Simulation summary

According to r2SCAN+rVV10, monoclinic La4As2PS (space group P2/m) has an electric field gradient Vzz at P of 0.45 ×10²¹ V/m², a P-site field-gradient asymmetry parameter of 0.77, an electric field gradient Vzz at S of 0.61 ×10²¹ V/m², a S-site field-gradient asymmetry parameter of 0.66, an unsigned quadrupole coupling constant (QCC) of S of 1.02 MHz and a highest nuclear quadrupole resonance frequency of sulfur of 0.547 MHz.